Crystal & Symmetry & Functional & Result \\
\hline
Zr₄TiRu₅ & P4/mmm, No. 123 & DFT-r2SCAN & stiffness matrix element C11 372 GPa; stiffness matrix element C12 107 GPa; stiffness matrix element C13 113 GPa; stiffness matrix element C33 373 GPa; stiffness matrix element C44 70.0 GPa; stiffness matrix element C66 71.0 GPa \\
SrCa₂LaCu & P4/mmm, No. 123 & DFT-r2SCAN & minimum La–Cu interatomic distance 2.79 Å; minimum Ca–Cu interatomic distance 2.94 Å; minimum Sr–Ca interatomic distance 4.06 Å \\